First-principles data

We ran r2SCAN with HSE06 band edges on F on O's site in Ca2MgO3 (P-3m1) (site 2d at 1/3 2/3 0.85, in the growth that favours it most) and found that its formation energy with the Fermi level at midgap is -0.71 eV.
We ran r2SCAN with HSE06 band edges on O_{i} in calcium monoaluminate (CaAl2O4) (P2_1/m, no. 11) (in the growth environment that most promotes this defect) (remark: further charges may be stable) and found that its formation energy with the Fermi level at midgap is 2.33 eV.